Calculated properties

| formula | space group | functional | result |
|---|---|---|---|
| Cu4GeSiTe6 | Cm | optPBE-vdW | unit cell volume 666.2 Å³; number of formula units Z 2 |
| CdMg2SeTe2 | C222 | HSE06 | unit cell volume (12 atoms) 337.7 Å³ |
| CoNb4S8 | P6_3/mmc | MACE-MPA-0 (machine-learned potential) | unit cell volume 460.0 Å³; number of atoms in the cell 26; volume per atom 17.69 Å³ |
| Os2SiZr | Fm-3m | r2SCAN | unit cell volume 240.8 Å³; number of formula units Z 4 |
| PbO | P4/nmm | rVV10 | unit cell volume 83.14 Å³; number of formula units Z 2; volume per atom 20.78 Å³ |
| Ca47MoO16Sn16 | I4/mmm | r2SCAN | unit cell volume (160 atoms) 3554 Å³ |
| NPS2 | C222_1 | r²SCAN+rVV10 | unit cell volume 301.6 Å³; number of atoms in the cell 16; volume per atom 18.85 Å³ |
| Co3GePtSi3 | R3 | r²SCAN+rVV10 | unit cell volume (hexagonal axes, 24 atoms) 281.7 Å³ |
| Pd4SrZn | Cmmm | HSE06 | unit cell volume 222.1 Å³; number of atoms in the cell 12 |
| alpha-SnSe | Pnma | r²SCAN+rVV10 | unit cell volume 217.4 Å³; number of formula units Z 4; volume per atom 27.18 Å³ |
| Gd4N2Se3 | C2/m | r2SCAN | unit cell volume 425.0 Å³; number of atoms in the cell 18 |
| GeN2Zn2 | Cm | r2SCAN | unit cell volume (160 atoms) 1934 Å³ |